At the r2SCANh level, GeO<sub>48</sub>Pt<sub>7</sub>Sr<sub>8</sub>Te<sub>8</sub> (P312) shows a unit cell volume (Z = 1) of 1009 Å³ and a volume per atom of 14.01 Å³. According to MACE-MPA-0 (machine-learned potential), HfMoSi<sub>4</sub>W<sub>2</sub> (Pm) has a unit cell volume (Z = 1) of 119.4 Å³. At the PBEsol level, Pd2Au3Ag (C2/m) shows a unit cell volume (12 atoms) of 192.5 Å³. According to PBE, FeCoSi4 (Fd-3m) has a unit cell volume (96 atoms) of 1241 Å³. At the PET-MAD-S 1.6 (machine-learned potential) level, W2IrPt (Pmm2) shows a unit cell volume (4 atoms) of 60.35 Å³. At the r2SCAN+rVV10 level, Pd3Pb (Pm-3m) shows a unit cell volume (Z = 1) of 66.40 Å³ and a volume per atom of 16.60 Å³. At the r2SCAN+rVV10 level, Al<sub>2</sub>As<sub>4</sub>In<sub>3</sub>N (Cm) shows a unit cell volume of 455.1 Å³ and a number of formula units Z of 2. At the r2SCAN+rVV10 level, GePt<sub>3</sub>Se<sub>4</sub>Te<sub>4</sub> (Cm) shows a unit cell volume of 571.2 Å³ and a number of atoms in the cell of 24. According to vdW-DF-cx, Ge<sub>4</sub>PoSTe<sub>2</sub> (Fmm2) has a unit cell volume (32 atoms) of 858.8 Å³ and a volume per atom of 26.84 Å³. According to PBEsol, N<sub>7</sub>Ru<sub>3</sub>Ti<sub>2</sub>Zr<sub>2</sub> (R3m) has a unit cell volume (hexagonal axes, 42 atoms) of 423.9 Å³ and a volume per atom of 10.09 Å³. At the r2SCAN level, Ga<sub>2</sub>MgPd<sub>2</sub>Sr (P-3m1) shows a unit cell volume of 122.7 Å³ and a number of formula units Z of 1. At the r2SCAN level, Ni<sub>6</sub>Pd<sub>6</sub>Y<sub>5</sub> (Imm2) shows a unit cell volume (Z = 2) of 593.6 Å³ and a volume per atom of 17.46 Å³. According to vdW-DF3-opt2, CaBi2O4 (R-3m) has a unit cell volume (hexagonal axes) of 388.2 Å³ and a number of formula units Z of 3. According to HSE06, Ag<sub>2</sub>HgSSe<sub>3</sub>Si (Cm) has a unit cell volume (Z = 2) of 401.8 Å³. At the optB88-vdW level, NaYS<sub>2</sub> (sodium yttrium sulfide) (I4<sub>1</sub>/amd) shows a unit cell volume (Z = 4) of 355.2 Å³. At the r2SCAN+rVV10 level, BiO<sub>5</sub>SrV (P-1) shows a unit cell volume of 245.6 Å³ and a number of atoms in the cell of 16. According to r2SCAN, CuAu-ordered AsGa<sub>2</sub>P (P-4m2) has a unit cell volume of 85.80 Å³ and a number of formula units Z of 1. At the MACE-MPA-0 (machine-learned potential) level, CNNbW (P3m1) shows a unit cell volume of 42.82 Å³ and a number of atoms in the cell of 4. At the r2SCAN level, PdZr<sub>3</sub> (I-42m) shows a unit cell volume of 672.6 Å³, a number of formula units Z of 8 and a volume per atom of 21.02 Å³. At the PBEsol level, Ba<sub>2</sub>GeHfO<sub>6</sub> (P4/mmm) shows a unit cell volume (10 atoms) of 131.7 Å³. According to PET-OMat-S (machine-learned potential), AlNiPt (Pnma) has a unit cell volume of 159.5 Å³ and a number of formula units Z of 4. According to rev-vdW-DF2, BePbSSe (P3m1) has a unit cell volume (4 atoms) of 97.06 Å³ and a volume per atom of 24.26 Å³. According to r2SCAN+U, CrCsO8S2 (No. 147) has a unit cell volume (Z = 1) of 180.1 Å³. At the PBEsol level, Ge3Si2 (I41/amd) shows a unit cell volume of 431.6 Å³ and a number of atoms in the cell of 20.